Calculated properties

- rhombohedral In2N9Zr8 (No. 166): r2SCAN cell volume (hexagonal axes, 57 atoms) 778.6 Å³, volume per atom 13.66 Å³
- tetragonal HfMg (No. 129): optPBE-vdW cell volume 90.45 Å³, number of formula units Z 2